r2SCAN run on y-YDS finished: unit cell volume (Z = 2) = 287.3 Å³
r2SCAN run on Cu₆Ag (space group #71) finished: volume of the unit cell = 172.6 Å³, number of formula units Z = 2, volume per atom = 12.33 Å³
r2SCAN+U run on BaAu₂O₄ (space group #88) finished: unit cell volume = 430.4 Å³, number of formula units Z = 4
PBEsol run on ZrNb₂N₃ (space group #139) finished: unit-cell volume = 131.2 Å³, number of formula units Z = 2, volume per atom = 10.93 Å³
r2SCAN run on Co₂AgCuAl₆ (space group #156) finished: unit cell volume = 146.2 Å³, number of atoms in the cell = 10, volume per atom = 14.62 Å³
r2SCAN run on VNi₂₀Al₂B₆ (space group #225) finished: conventional cell volume (116 atoms) = 1118 Å³
PET-OMat-S (machine-learned potential) run on ordered Hf₀.₇₅Ti₀.₂₅Fe₂ (space group #160) finished: volume of the unit cell (hexagonal axes) = 493.3 Å³, number of atoms in the cell = 36, volume per atom = 13.70 Å³
PET-OMat-S (machine-learned potential) run on Pt2GaBi (space group Pmmn) finished: volume of the conventional unit cell (Z = 2) = 162.9 Å³